LaY2Co2B2O3 [I4/mmm] | PBEsol+DMFT | Sommerfeld parameter γ 7.77 mJ/(mol K²)
CrMoCN [P-3m1] | PBEsol+DMFT | Sommerfeld parameter γ 4.252 mJ/(mol K²)